{"compound": "BSe", "space_group": "R-3m, no. 166", "system": "at 300 K", "method": "r2SCAN+rVV10", "median free path (heat carriers) [nm]": 160, "median speed (heat carriers) [km/s]": 3.3, "median lifetime (heat carriers) [ps]": 41}
{"compound": "Cs2CoFeS4", "space_group": "Fddd, no. 70", "system": "at 300 K", "method": "r2SCAN+rVV10", "remark": "These force constants put the top of the spectrum at 387 cm⁻¹, where frozen waves give 444, so the fit is doubtful", "median free path (heat carriers) [nm]": 7.5, "median speed (heat carriers) [km/s]": 1.9, "median lifetime (heat carriers) [ps]": 4.8}